DFT results

Within MACE-MPA-0 (machine-learned potential), SrAuAl [Pnma] is found to have a unit cell volume (12 atoms) of 289.7 Å³. Within LDA, monoclinic SnGeSi10 [Cm, no. 8] is found to have a unit cell volume of 507.8 Å³, a number of formula units Z of 2 and a volume per atom of 21.16 Å³. Within BEEF-vdW, hexagonal TiCoGe [P-62m, no. 189] (remark: doubtful) is found to have a unit cell volume of 124.6 Å³ and a number of formula units Z of 3. Within PBEsol, Sr2GeTiO6 [P-3m1] is found to have a unit cell volume of 128.9 Å³ and a number of formula units Z of 1.